First-principles data

Formula & Space group & Method & r2SCAN isobaric heat capacity at room temperature [J/(mol K)] & experiment \\
\hline
TiVO$_3$ & R$\bar{3}$, No. 148 & r²SCAN, quasi-harmonic to first order, at constant pressure, with the electrons' part, if any & 95.5 & - \\
YRh(BO$_3$)$_2$ & R32, No. 155 & r²SCAN, quasi-harmonic to first order, at constant pressure, with the electrons' part, if any & 156 & - \\
Sc$_5$Hf$_3$N$_8$ & R$\bar{3}$m, No. 166 & r²SCAN, quasi-harmonic to first order, at constant pressure, with the electrons' part, if any & 310 & - \\
ZrCu & P4/nmm & r²SCAN, quasi-harmonic to first order, at constant pressure, with the electrons' part, if any & 49.2 & - \\
ScAlO$_3$ perovskite & - & r²SCAN, quasi-harmonic to first order, at constant pressure, with the electrons' part, if any & 88.5 & - \\
NiSn & P6$_3$/mmc, No. 194 & r²SCAN, quasi-harmonic to first order, at constant pressure, with the electrons' part, if any & 49.0 & - \\
LaSbSiO$_6$ & P6$_3$22, No. 182 & r²SCAN, quasi-harmonic to first order, at constant pressure, with the electrons' part, if any & 158.4 & - \\
Nd2CoGe2 & C2/m & r²SCAN, quasi-harmonic to first order, at constant pressure, with the electrons' part, if any & 123.5 & - \\
rocksaline MgMoN$_2$ & - & r²SCAN, quasi-harmonic to first order, at constant pressure, with the electrons' part, if any & 68.4 & - \\
Bi$_3$Al$_5$O$_{12}$ & Ia$\bar{3}$d, No. 230 & r²SCAN, quasi-harmonic to first order, at constant pressure, with the electrons' part, if any & 376 & - \\
CuZn$_2$AlS$_4$ & I$\bar{4}$, No. 82 & r²SCAN, quasi-harmonic to first order, at constant pressure, with the electrons' part, if any & 177.6 & - \\
MnNiZn & Cmcm, No. 63 & r²SCAN, quasi-harmonic to first order, at constant pressure, with the electrons' part, if any & 72.6 & - \\
Mg$_2$ScCr$_3$S$_8$ & R$\bar{3}$m, No. 166 & r²SCAN+rVV10, quasi-harmonic to first order, at constant pressure, with the electrons' part, if any & 308 & - \\
Hf$_2$TiWAl$_3$ & P6mm, No. 183 & r²SCAN, quasi-harmonic to first order, at constant pressure, with the electrons' part, if any & 161.7 & - \\
Ba$_2$YCu$_3$O$_7$ & Pmmm, No. 47 & r²SCAN, quasi-harmonic to first order, at constant pressure, with the electrons' part, if any & 286 & heat capacity 287 J/(mol K) (ceramic, 297 K, 86% dense) \\
Sr$_3$MgSi$_2$O$_8$ & C2/c, No. 15 & r²SCAN, quasi-harmonic to first order, at constant pressure, with the electrons' part, if any & 262 & - \\
HfB2O5 & P21/c & r²SCAN, quasi-harmonic to first order, at constant pressure, with the electrons' part, if any & 110.4 & - \\
CrN$_2$ & P6$_3$/mmc, No. 194 & r²SCAN, quasi-harmonic to first order, at constant pressure, with the electrons' part, if any & 40.5 & - \\
Ta$_5$N$_6$ & P6$_3$22, No. 182 & r²SCAN, quasi-harmonic to first order, at constant pressure, with the electrons' part, if any & 207 & - \\
Th6Cd23 & Fm-3m & r²SCAN, quasi-harmonic to first order, at constant pressure, with the electrons' part, if any & 745 & - \\
ZrMoN & P4/nmm, No. 129 & r²SCAN, quasi-harmonic to first order, at constant pressure, with the electrons' part, if any & 63.3 & - \\
Sc$_4$Sb$_3$Te & Pm$\bar{3}$m, No. 221 & r²SCAN+rVV10, quasi-harmonic to first order, at constant pressure, with the electrons' part, if any & 194.4 & - \\
Sc$_2$Fe$_3$Co & P4$_3$32, No. 212 & r²SCAN, quasi-harmonic to first order, at constant pressure, with the electrons' part, if any & 140.4 & - \\
zinc metaborate (ZnB2O4) & I$\bar{4}$, #82 & r²SCAN, quasi-harmonic to first order, at constant pressure, with the electrons' part, if any & 95.2 & - \\
ZnAl2S4 & I-4 & r²SCAN, quasi-harmonic to first order, at constant pressure, with the electrons' part, if any & 149.8 & - \\
Ta$_6$Cu$_8$Be$_{15}$ & Fm$\bar{3}$m, No. 225 & r²SCAN, quasi-harmonic to first order, at constant pressure, with the electrons' part, if any & 580 & - \\
Bi$_2$O$_3$ & Fd$\bar{3}$m, No. 227 & r²SCAN+rVV10, quasi-harmonic to first order, at constant pressure, with the electrons' part, if any & 106.0 & Bi2O3 (monoclinic, P21/c): heat capacity 113.5 J/(mol K) (298 K) \\
Hf$_2$Ni$_{21}$B$_6$ & Fm$\bar{3}$m, No. 225 & r²SCAN, quasi-harmonic to first order, at constant pressure, with the electrons' part, if any & 644 & - \\
CaRuRhSi$_2$ & I$\bar{4}$m2, No. 119 & r²SCAN, quasi-harmonic to first order, at constant pressure, with the electrons' part, if any & 113.0 & - \\
scheelite-type CaSeO$_4$ & - & r²SCAN, quasi-harmonic to first order, at constant pressure, with the electrons' part, if any & 111.6 & - \\
chalcopyrite CuAlSe$_2$ & - & r²SCAN+rVV10, quasi-harmonic to first order, at constant pressure, with the electrons' part, if any & 92.4 & - \\
SrLaGa$_3$O$_7$ & Cmm2, No. 35 & r²SCAN, quasi-harmonic to first order, at constant pressure, with the electrons' part, if any & 236 & - \\